DFT results

Br4Cs2I2Tc (space group I4/mmm) was studied in DFT (PBEsol), where its density of states within about 0.2 eV of the Fermi energy equals 1.325 states/eV per atom.
Within DFT (PBEsol), Ti2V2Pt (space group I4/mmm) is found to have a density of states within about 0.2 eV of the Fermi energy of 0.979 states/eV per atom, a Voigt–Reuss–Hill shear modulus of 60.94 GPa, a VRH Young's modulus of 164.7 GPa, a C11 of 253.1 GPa, a C12 of 145.2 GPa and a C13 of 147.2 GPa.
Within r2SCAN meta-GGA, CaZn2SiAs (space group I4mm) is found to have a density of states within about 0.2 eV of the Fermi energy of 0.307 states/eV per atom, a Drude ħω_p (rms average over x, y and z) of 4.939 eV, a Drude plasma frequency for light polarized in the basal plane of 3.321 eV, a Drude ħω_p (c-axis component) of 7.149 eV, an orientationally averaged ρλ figure of merit of 16.38 10⁻¹⁶ Ω m² and an in-plane ρλ product of 33.64 10⁻¹⁶ Ω m².
orthorhombic OsB2 (space group Pmmn) (+2% biaxial strain in the (001) plane, other dimensions held) was studied in DFT (PBEsol), where its density of states within about 0.2 eV of the Fermi energy equals 0.212 states/eV per atom, its Drude ħω_p (rms average over x, y and z) equals 4.388 eV, its orientationally averaged ρλ figure of merit equals 16.02 10⁻¹⁶ Ω m², its strain energy equals 16.28 meV per atom and its avg. in-plane stress (+ = tension) equals 13.70 GPa.
Within optPBE-vdW, AlMo5TaTi (space group I4mm) is found to have a density of states within about 0.2 eV of the Fermi energy of 0.938 states/eV per atom.
Within OFR2, Lu2PdAg (space group P4/mmm) (remark: doubtful) is found to have a density of states within about 0.2 eV of the Fermi energy of 0.558 states/eV per atom and a Fermi-surface average of vF of 6.694 10⁵ m/s.
Ge4NbRu5 (space group P4/mmm) was studied in DFT-LDA, where its density of states within about 0.2 eV of the Fermi energy equals 0.422 states/eV per atom.
Within BEEF-vdW, Mg5Y (space group P6/mmm) is found to have a density of states within about 0.2 eV of the Fermi energy of 0.564 states/eV per atom and a total energy with respect to the Cmmm structure of 61.44 meV per atom.
Within r²SCAN-L, tantalum metal (space group R-3m) is found to have a density of states within about 0.2 eV of the Fermi energy of 1.344 states/eV per atom and a Fermi-surface average of vF of 3.628 10⁵ m/s.
Within MS-PBEl, AlIr4Nb2Ti (space group R-3m) is found to have a density of states within about 0.2 eV of the Fermi energy of 0.713 states/eV per atom.
Ta2Nb2Ir5 (space group Immm) was studied in HSE12, where its density of states within about 0.2 eV of the Fermi energy equals 0.256 states/eV per atom.
CaCuRuGe2 (space group I-4m2) was studied in HSE12, where its density of states within about 0.2 eV of the Fermi energy equals 0.438 states/eV per atom.